First-principles data

- AgCu$_2$Zn [Pmmn, #59]: r²SCAN volume 13 Å³/atom
- KZn₄As₃ (potassium zinc arsenide) [R-3m]: r²SCAN nearest neighbours (Zn–As) 2.43 Å, nearest neighbours (K–As) 3.35 Å
- InLaPt$_4$ [F-43m, #216]: r²SCAN reflectance (450 nm) 55 %, reflectance (550 nm) 58 %, reflectance (633 nm) 55 %, reflectance (650 nm) 54 %
- Pt$_6$SbZn [Fm-3m, #225]: r²SCAN elastic constant (C11) 285 GPa, elastic constant (C12) 194 GPa, elastic constant (C44) 72.2 GPa
- amorphous Sb34Te66: r²SCAN+rVV10 (remark: a learned potential made the glass) density 5.916 g/cm³, Young's modulus 22.355 GPa, mean coordination 2.583, mean bond length 2.900 Å, formation energy 0.009 eV/atom
- Mg2Ni3Pt [Cmcm], neutral Mg vacancy, Mg-rich: r²SCAN defect formation energy 2.2 eV
- MgPdSr [Pnma, #62]: r²SCAN nearest neighbours (Mg–Pd) 2.77 Å, nearest neighbours (Sr–Pd) 3.21 Å
- NiV$_5$ [Cmmm, #65], at 4.5 GPa: N12 volume 12 Å³/atom